Calculated properties

tetragonal Cd₂ZnTe₃ (space group I4̄m2) by Stillinger-Weber (force field) -> unit cell volume (12 atoms) 383.9 Å³